DFT results

| Compound | Space group | System | Functional | Remark | Defect formation energy at mid-gap [eV] |
|---|---|---|---|---|---|
| rock salt barium sulfide | - | V_S defect, in the growth environment that most promotes this defect | r2SCAN+rVV10 with HSE06 band edges | further charges may be stable | -1.22 |
| La1 O6 Pd1 Sb1 | P312, trigonal | N_O defect, chemical potentials set by the host's decomposition products | r2SCAN with HSE06 band edges | - | 4.50 |
| Er2 Mg1 Se4 | Fd-3m, cubic | F_Se defect, in the growth environment that most promotes this defect | r2SCAN+rVV10 with HSE06 band edges | - | 0.38 |
| Cu1 Sb1 Sr1 | P6_3/mmc, hexagonal | Sr_Cu defect, in the growth environment that most promotes this defect | r2SCAN+rVV10 with HSE06 band edges | - | 3.11 |
| clinopyroxene magnesium metagermanate | - | F_O defect, 8f site at (0.12, 0.26, 0.12), most favorable growth conditions for the defect | r2SCAN with HSE06 band edges | - | 0.44 |
| stannite Ag2CdGeSe4 | - | V_Ge defect, in the growth environment that most promotes this defect | r2SCAN+rVV10 with HSE06 band edges | - | 2.37 |
| As1 Au1 O1 S1 | P2_1, monoclinic | F_O defect, 2a site, fractional coordinates 0.08, -0.08, 0.47, growth limit where the defect forms most readily | r2SCAN with HSE06 band edges | - | 1.09 |
| CdGeAsP | Cc | O on As's site, in the growth that favours it most | r2SCAN with HSE06 band edges | further charges may be stable | 2.09 |